DFT results

* La3Cu2Au in P-3m1: r2SCAN electronic DOS at the Fermi energy 0.73 per eV per atom
* Ag$_2$Ca$_8$Cu in Cm: r2SCAN electronic DOS at the Fermi energy 0.83 per eV per atom
* SSe$_2$Y$_4$Zn in P2/m: r2SCAN electronic DOS at the Fermi energy 0.33 per eV per atom
* AgInMgSc in F$\bar{4}$3m: r2SCAN electronic DOS at the Fermi energy 0.35 per eV per atom
* CuInZr in P6$_3$mc: r2SCAN electronic DOS at the Fermi energy 0.26 per eV per atom
* As$_2$Cr in C2/m: r2SCAN electronic DOS at the Fermi energy 0.34 per eV per atom
* ZrTi2Co in Cmcm: r2SCAN electronic DOS at the Fermi energy 0.90 per eV per atom
* Ga$_8$NiZr$_2$ in P4/mmm: r2SCAN electronic DOS at the Fermi energy 0.30 per eV per atom
* Al$_{12}$Eu$_2$Mn$_5$ in R$\bar{3}$m: r2SCAN electronic DOS at the Fermi energy 0.46 per eV per atom
* Ni$_3$Zn$_{22}$ in C2/m: r2SCAN electronic DOS at the Fermi energy 0.16 per eV per atom
* Au$_5$Sc$_6$Zn in Cmmm: r2SCAN electronic DOS at the Fermi energy 0.58 per eV per atom
* InPd$_5$ in P$\bar{6}$2m: r2SCAN electronic DOS at the Fermi energy 0.68 per eV per atom
* Cu$_2$IrO$_9$Sr$_3$ in P$\bar{3}$m1: r2SCAN electronic DOS at the Fermi energy 0.17 per eV per atom
* Ba2CaF8 in C2/m: r2SCAN electronic DOS at the Fermi energy 0.12 per eV per atom
* O$_{21}$P$_6$ScTa$_2$ in P2$_1$/c: r2SCAN electronic DOS at the Fermi energy 0.13 per eV per atom
* Mo2Ga2C in P63/mmc: r2SCAN electronic DOS at the Fermi energy 0.35 per eV per atom
* BiP$_3$S$_2$Y$_6$ in C2/m: r2SCAN electronic DOS at the Fermi energy 0.29 per eV per atom
* GaPd$_2$Sc$_2$ in Immm: r2SCAN electronic DOS at the Fermi energy 0.58 per eV per atom
* Ti2FePd9 in P4/mmm: r2SCAN electronic DOS at the Fermi energy 0.26 per eV per atom
* ClCu$_6$O$_8$Y in Fm$\bar{3}$m: r2SCAN electronic DOS at the Fermi energy 0.11 per eV per atom
* Al$_2$TaW in Pm: r2SCAN electronic DOS at the Fermi energy 0.36 per eV per atom
* Au$_2$Li$_5$Tl in I4/mmm: r2SCAN electronic DOS at the Fermi energy 0.33 per eV per atom
* In$_2$La$_2$Sc in C2/m: r2SCAN electronic DOS at the Fermi energy 0.69 per eV per atom
* Pd5Pt5Al2 in C2/m: r2SCAN electronic DOS at the Fermi energy 0.70 per eV per atom
* GeNiV in P2$_1$/m: r2SCAN electronic DOS at the Fermi energy 0.59 per eV per atom
* AuNiZn$_4$ in C2/m: r2SCAN electronic DOS at the Fermi energy 0.32 per eV per atom
* Ir$_4$Sn$_4$Sr$_3$ in I$\bar{4}$3m: r2SCAN electronic DOS at the Fermi energy 0.69 per eV per atom
* Al$_3$HfSc$_4$ in P4/mmm: r2SCAN electronic DOS at the Fermi energy 0.58 per eV per atom
* AlVZr in P4mm: r2SCAN electronic DOS at the Fermi energy 0.60 per eV per atom
* Ca2Mn2As2N in I4/mmm: r2SCAN electronic DOS at the Fermi energy 0.22 per eV per atom
* CsEuMgSe$_3$ in Cmcm: r²SCAN+rVV10 electronic DOS at the Fermi energy 0.41 per eV per atom
* InLi$_2$Sn in Pmmn: r2SCAN electronic DOS at the Fermi energy 0.22 per eV per atom